r²SCAN+U+rVV10 predicts that Cl₅MnNa (C2/c, monoclinic) has a total magnetic moment per atom of 0.43 Bohr magnetons per atom.
r2SCAN meta-GGA predicts that Ga₂NaPt₃(112̄1) (P6/mmm, hexagonal) has an E_vac − E_F of 4.59 eV.
r2SCAN meta-GGA gives YRh3H6 (R32) a bulk resistivity times mean free path along the axis where the product is largest of 12.1 ×10⁻¹⁶ Ω m².
r2SCAN meta-GGA gives Al₄As₂GeSe (I4̄2m, tetragonal) a formation enthalpy of -0.53 eV atom⁻¹.